Calculated properties

Compound  Space group  Theory  Result
PdPtIn  C2/m  DFT (r2SCAN)  elastic stiffness constant C11 219 GPa; elastic stiffness constant C12 157 GPa; elastic stiffness constant C13 118 GPa; elastic stiffness constant C22 232 GPa; elastic stiffness constant C23 131 GPa; elastic stiffness constant C33 262 GPa
Cu(PF₆)F  Imma, #74  DFT (r2SCAN)  elastic stiffness constant C44 13.3 GPa; elastic stiffness constant C55 15.5 GPa; elastic stiffness constant C66 7.8 GPa